Calculated properties

| Compound | Space group | Functional | Result |
|---|---|---|---|
| orthorhombic Zn3CaBa | Cmcm | r2SCAN | unit cell volume (Z = 4) 551.4 Å³ |
| GaSbTe3 | R3m | LDA | unit cell volume (hexagonal axes, Z = 3) 424.9 Å³; volume per atom 28.33 Å³ |
| tetragonal AgFeO4 | I-4 | PBEsol | unit cell volume (12 atoms) 170.6 Å³ |
| cubic V2Nb | Fd-3m | HSE06 | unit cell volume 355.9 Å³; number of formula units Z 8 |